Calculated properties

DFT (r2SCAN) predicts that La2Au3Ga6 (P-62m) has a cell volume of 230.8 Å³ and a number of atoms in the cell of 11.

SevenNet-0 (machine-learned potential) predicts that Pt₂FePd (Imm2) has a volume of the conventional unit cell (Z = 2) of 115.6 Å³ and a volume per atom of 14.45 Å³.

DFT (r2SCAN) predicts that MgAl4HfN6 (Cm) has a unit cell volume (24 atoms) of 274.1 Å³.

DFT (r2SCAN) gives Rb₂PH₂ (Cm) a volume of the unit cell of 535.6 Å³, a number of formula units Z of 4 and a volume per atom of 26.78 Å³.

r2SCAN+rVV10 predicts that Ge₃Te₄ (R-3m) has a volume of the conventional unit cell (hexagonal axes, Z = 3) of 572.2 Å³.

PET-MAD-S 1.6 (machine-learned potential) gives Ge₂Sn₃Si₂C (Amm2) a unit cell volume of 370.0 Å³, a number of formula units Z of 2 and a volume per atom of 23.13 Å³.

DFT (PBEsol) gives Pb₈Se₃S₃ (C2/m) a unit cell volume of 769.6 Å³ and a number of formula units Z of 2.

DFT (r2SCAN) predicts that SrIr₂O₅ (C2/m) has a volume of the conventional unit cell of 379.2 Å³ and a number of atoms in the cell of 32.

PET-OMat-S+D3(BJ) (machine-learned potential) gives silicon disulfide (Pa-3) a volume of the unit cell (12 atoms) of 183.0 Å³.

PET-OMAD-S (machine-learned potential) gives V₃C (Pmmn) a volume of the unit cell of 90.15 Å³ and a number of atoms in the cell of 8.

DFT (r2SCAN) gives In5As2Sb3 (R3m) a unit cell volume (hexagonal axes) of 975.9 Å³ and a number of atoms in the cell of 30.

hybrid DFT (HSE06) gives FeNi7B4 (Cmm2) (remark: doubtful) a unit cell volume (24 atoms) of 210.5 Å³.

DFT (PBEsol) predicts that aluminum thiophosphate (I-4) has a cell volume of 261.9 Å³, a number of atoms in the cell of 12 and a volume per atom of 21.82 Å³.

DFT (PBEsol) gives Ga6P3NSb2 (Cm) a unit cell volume (24 atoms) of 498.6 Å³.

r2SCAN+rVV10 gives PbGe₅Se₈ (C2/m) a volume of the unit cell (28 atoms) of 645.7 Å³.

r2SCAN+rVV10 gives Au3In (P63/mmc) a unit cell volume (Z = 2) of 144.9 Å³ and a volume per atom of 18.11 Å³.